Task: estimate the r²SCAN result for Ba4Hf3TaO12 (No. 229).
Answer: transport spin polarisation Pt (negative for minority spin) 0.00 %, lowest Drude plasma frequency in any crystal direction 2.55 eV, maximum plasma frequency over all directions 2.55 eV, resistivity–MFP product 32.7 10⁻¹⁶ Ω m², (ρλ)_min (best transport axis) 32.7 10⁻¹⁶ Ω m² and worst-axis ρλ product 32.7 10⁻¹⁶ Ω m²